DFT results

Crystal & Space group & Case & Functional & Remark & Magnetic moment per atom [μB/atom] \\
\hline
Pt15RuS16 & I-4 & - & r2SCAN meta-GGA & - & 0.00 \\
MgGe3Se4 & R3 & - & B3LYP & - & 0.00 \\
MgCo$_{2}$Mn$_{4}$O$_{12}$ & No. 5 & - & r2SCAN+U+rVV10 & - & 0.63 \\
Rh$_{7}$Ir$_{2}$ & No. 162 & - & r2SCAN meta-GGA & - & 0.00 \\
Mn3Au4 & I4/mmm & (110) surface, 11.7 Å film & AM05 & not the ground state & 1.68 \\
Hf3RuAl3Ge2 & P-62m & - & r2SCAN meta-GGA & - & 0.03 \\
Ba2MnPuO6 & Fm-3m & - & r2SCAN+U & - & 0.00 \\
CoInTeO$_{5}$ & No. 7 & - & r2SCAN+U+rVV10 & the magnetic order is undecided & 0.00 \\